First-principles data

With DFT-r2SCAN, we obtain for Sr4Tc3O10 in No. 139 an electron effective mass of 1.80 electron masses.
With DFT-r2SCAN, we obtain for Ti2Pt3Cu3 in No. 155 a permittivity at 633 nm (ε1) of 8.3 and a permittivity at 633 nm (ε2) of 25.
Calculations on LaY2Ag in No. 99 with DFT-r2SCAN yield a states at the Fermi level of 0.90 per eV per atom.
Calculations on BaCr2S4 in Pmmn with DFT-r2SCAN yield a magnetic moment of 0.00 μB per atom.
With r²SCAN+DMFT at 600 K with no U on the anions, paramagnetic, at long wavelengths, we obtain for GdNiO3 in No. 62 (double counting: following, bands: r2scan, kelvin: 600, wavelength: 633) a long-wave refractive index by DMFT of 4.11.
With DFT-r2SCAN, we obtain for La3NiAl4 in No. 59 a permittivity at 633 nm (ε1) of -1.5 and a permittivity at 633 nm (ε2) of 23.
With DFT-r2SCAN, we obtain for KLiSi2O5 in No. 4 (at 600 K) a frequency below which heat is carried in 100 nm grains (50%) of 175 cm-1 and a frequency below which heat is carried in 100 nm grains (90%) of 681 cm-1.
Calculations on Mg5Al9 in No. 166 with DFT-r2SCAN yield an absorption of a small sphere in water (400 to 700 nm) of 5.2 μm²/μm³ and an absorption of a small sphere in water (700 to 1350 nm) of 1.5 μm²/μm³.
Calculations on Co2Se in No. 63 with r²SCAN+SOC yield a spin magnetisation of 0.80 T.
With DFT-r2SCAN, we obtain for Cu5InSi in No. 123 a volume of 13.8 Å³ per atom.
With PET-MAD-S 1.6 (machine-learned potential), we obtain for LiAuSe in No. 63 a lowest optical phonon at the zone centre (negative if imaginary) of 48.46 cm⁻¹.
With DFT-r2SCAN, we obtain for MgMo2O7 in No. 14 an energy above hull of 6 meV/atom, a cohesive energy of 5.60 eV/atom and a density of 3.44 g/cm³.
With r²SCAN+SOC, we obtain for holes in VAs2 in C2/m (remark: The undoped crystal's own electrons and holes change the coefficient by 10 μV/K or more up to 10²¹ per cm³ at 300 K, up to 10²¹ at 600 K and up to 10²¹ at 900 K, and the second set's often at heavier doping and lower temperature too. Those values, of which some even have their sign reversed, hang on the overlap, and on giving electrons and holes the same relaxation time. r2SCAN can close a real gap. HSE06 gives these bands no gap) a Seebeck coefficient at 900 K (doping 1e+18 per cm³) of -15 μV/K, a Seebeck coefficient at 900 K (doping 1e+19 per cm³) of -15 μV/K, a Seebeck coefficient at 900 K (doping 1e+20 per cm³) of -9 μV/K and a Seebeck coefficient at 900 K (doping 1e+21 per cm³) of 48 μV/K.
Calculations on SrCaSn2O6 in No. 26 with DFT-r2SCAN yield an electronic permittivity of 3.97, an ionic permittivity of 12.0, a refractive index of 1.99, a birefringence of 0.006, a reflectance below the gap of 0.110 and an electronic polarisability of 15.3 Å³ per formula unit.
Calculations on Li2SrCu2N2 in I41/amd with DFT-r2SCAN yield an energy above hull of 2 meV/atom, a cohesive energy of 3.63 eV/atom and a density of 4.52 g/cm³.
With r²SCAN+rVV10, we obtain for BiGaTe3 in No. 36 a hole mass (harmonic mean over directions) of 0.643 m_e.